DFT results

SrPbTe2 in P-3m1 by r2SCAN+rVV10 → cell volume 428.0 Å³, number of atoms in the cell 12
tetragonal Ni<sub>2</sub>Fe in I4/mmm, no. 139 by PET-OMat-S (machine-learned potential) → volume of the conventional unit cell 66.20 Å³, number of atoms in the cell 6, volume per atom 11.03 Å³
Cs3KAg2H6 in P-3m1 by r2SCAN+rVV10 → unit-cell volume 291.8 Å³, number of formula units Z 1
rhombohedral Ge<sub>4</sub>Si<sub>3</sub> in R3m, no. 160 by Tersoff (force field) → unit cell volume (hexagonal axes, Z = 6) 901.4 Å³, volume per atom 21.46 Å³
tetragonal TiTlAuAg<sub>2</sub>Te<sub>4</sub> in P-42m, no. 111 by optB88-vdW → unit cell volume 309.0 Å³, number of formula units Z 1, volume per atom 34.33 Å³
rhombohedral Hg<sub>3</sub>S<sub>2</sub>Se in R3, no. 146 by PET-MAD-S 1.6+D3(BJ) (machine-learned potential) → cell volume (hexagonal axes, 36 atoms) 966.8 Å³
zinc telluride (ZnTe) by r2SCAN+rVV10 → unit cell volume (Z = 4) 225.0 Å³, volume per atom 28.12 Å³
orthorhombic Al<sub>5</sub>Ir in Pmmm, no. 47 by DFT-PBEsol → cell volume (Z = 1) 89.76 Å³, volume per atom 14.96 Å³
trigonal Cu<sub>2</sub>GdKAs<sub>2</sub> in P-3m1, no. 164 by DFT (r2SCAN) → conventional cell volume 131.8 Å³, number of atoms in the cell 6
AuGaSe2 in P-4m2 by hybrid DFT (HSE06) → unit cell volume (Z = 1) 98.71 Å³
tetragonal GaCuBaP<sub>2</sub> in I-4m2, no. 119 by PET-OMat-S (machine-learned potential) → unit cell volume 208.5 Å³, number of atoms in the cell 10
cubic cesium tetrathioarsenate (Cs<sub>3</sub>AsS<sub>4</sub>) in I-43m, no. 217 by DFT (r2SCAN) → unit cell volume (16 atoms) 590.2 Å³